[HSE06 hybrid DFT] CrAlH6 (space group R-3): lowest optical phonon at the zone centre (negative if imaginary) = 282.3 cm⁻¹
[r2SCAN meta-GGA] Zn4Cu (space group I4/mmm): lowest optical phonon at the zone centre (negative if imaginary) = 75.10 cm⁻¹
[PET-OMat-S (machine-learned potential)] K3TaS4 (space group I-43m): lowest optical phonon at the zone centre (negative if imaginary) = 46.10 cm⁻¹
[r2SCAN meta-GGA] Mg2PN3 (space group Cmc21): lowest optical phonon at the zone centre (negative if imaginary) = 244.1 cm⁻¹, mean lattice thermal conductivity at 300 K = 27.60 W/(m K), mean lattice thermal conductivity at 300 K with a single isotope of each element = 28.31 W/(m K)
[MACE-MPA-0 (machine-learned potential)] MgHg4Se4Te (space group I-4m2): lowest optical phonon at the zone centre (negative if imaginary) = 19.76 cm⁻¹
[DFT (PBEsol)] PdCo2Sn4 (space group R-3m): lowest optical phonon at the zone centre (negative if imaginary) = 93.01 cm⁻¹
[DFT (PBEsol)] LaAuN (space group P4/nmm): lowest optical phonon at the zone centre (negative if imaginary) = 72.93 cm⁻¹, resistivity from phonons at 300 K (in the basal plane) = 44.48 μΩ cm, resistivity from phonons at 300 K (along c) = 21.89 μΩ cm, electron-phonon coupling constant λ = 0.529, electrons' mean free path at 300 K = 6.301 nm
[HISS] TiVSi (space group P4/nmm): lowest optical phonon at the zone centre (negative if imaginary) = 178.7 cm⁻¹
[PET-OMAD-S (machine-learned potential)] Mo2AuC (space group R3m): lowest optical phonon at the zone centre (negative if imaginary) = 88.22 cm⁻¹
[PET-MAD-S 1.6 (machine-learned potential)] Cd5Se4Te (space group I4/mmm): lowest optical phonon at the zone centre (negative if imaginary) = 24.83 cm⁻¹
[HSE06 hybrid DFT] Ni2P (space group Fm-3m): lowest optical phonon at the zone centre (negative if imaginary) = 232.6 cm⁻¹
[SevenNet-l3i5 (machine-learned potential)] Hf2TiVN2 (space group Pm): lowest optical phonon at the zone centre (negative if imaginary) = 84.95 cm⁻¹
[PET-OMAD-S+D3(BJ) (machine-learned potential)] Ti2HgCl4 (space group C2/m): lowest optical phonon at the zone centre (negative if imaginary) = 15.24 cm⁻¹
[DFT (PBEsol)] SrCaN4 (space group C2), [010] axis strained uniaxially by +1%: lowest optical phonon at the zone centre (negative if imaginary) = 143.0 cm⁻¹
[r2SCAN meta-GGA] In2SnTe5 (space group P1): lowest optical phonon at the zone centre (negative if imaginary) = 30.22 cm⁻¹
[PET-OMat-S (machine-learned potential)] MgNi3S4 (space group P-43m): lowest optical phonon at the zone centre (negative if imaginary) = 92.78 cm⁻¹
[vdW-DF2] Ag2ZnSiS4 (space group I-42m): lowest optical phonon at the zone centre (negative if imaginary) = 42.31 cm⁻¹
[DFT (PBEsol)] BeCd3S4 (space group I-42m): lowest optical phonon at the zone centre (negative if imaginary) = 61.17 cm⁻¹, mean lattice thermal conductivity at 300 K = 7.167 W/(m K), lattice thermal conductivity across the c axis at 300 K = 7.471 W/(m K), mean lattice thermal conductivity at 300 K with a single isotope of each element = 7.424 W/(m K)
[r2SCAN meta-GGA] MnCo2Sn3 (space group Cmmm): lowest optical phonon at the zone centre (negative if imaginary) = 90.57 cm⁻¹
[r2SCAN meta-GGA] LaAuSO2 (space group P2_1), (001) biaxial strain, ε = -1.2%: lowest optical phonon at the zone centre (negative if imaginary) = 45.27 cm⁻¹
[HSE06 hybrid DFT] L12 ZrRh3 (space group Pm-3m), (111) biaxial strain, ε = +3.6%: lowest optical phonon at the zone centre (negative if imaginary) = 131.3 cm⁻¹
[DFT (PBEsol)] SrZrCu2 (space group P4/mmm): lowest optical phonon at the zone centre (negative if imaginary) = 73.31 cm⁻¹
[rev-vdW-DF2] Mg2Ga2S3Te2 (space group P-3m1): lowest optical phonon at the zone centre (negative if imaginary) = 30.18 cm⁻¹
[r2SCAN meta-GGA] Hf2CrMn3 (space group R-3m), +1.5% strain along the [1-100] axis, no transverse cell relaxation (remark: doubtful): lowest optical phonon at the zone centre (negative if imaginary) = 133.3 cm⁻¹
[r2SCAN+D3(BJ)] HfMo2O8 (space group P-3m1), (0001) biaxial strain, ε = -2.4%: lowest optical phonon at the zone centre (negative if imaginary) = -38.12 cm⁻¹
[PET-OMAD-S (machine-learned potential)] KGaSe2 (space group C2/c): lowest optical phonon at the zone centre (negative if imaginary) = 24.29 cm⁻¹
[HISS] delafossite CuInO2 (space group R-3m), +1.5% uniaxial strain along [11-20]: lowest optical phonon at the zone centre (negative if imaginary) = 128.2 cm⁻¹
[r2SCAN meta-GGA] BaSr2CaSe4 (space group Cmmm), (010) biaxial strain, ε = +0.75%: lowest optical phonon at the zone centre (negative if imaginary) = 64.95 cm⁻¹, mean electronic relative permittivity = 4.818, long-wavelength refractive index (mean over directions) = 2.195
[DFT (PBEsol)] HfRu4VN6 (space group P3m1): lowest optical phonon at the zone centre (negative if imaginary) = -142.9 cm⁻¹
[DFT (PBEsol)] FrPtF6 (space group R-3m), +1% biaxial strain in the (0001) plane: lowest optical phonon at the zone centre (negative if imaginary) = 36.77 cm⁻¹
[r2SCAN meta-GGA] TaRuCo (space group P63/mmc), +1.5% uniaxial strain along [0001]: lowest optical phonon at the zone centre (negative if imaginary) = 93.38 cm⁻¹
[r2SCAN+D3(BJ)] ZrS3 (space group P2_1/m), [010] axis strained uniaxially by -3%: lowest optical phonon at the zone centre (negative if imaginary) = 83.84 cm⁻¹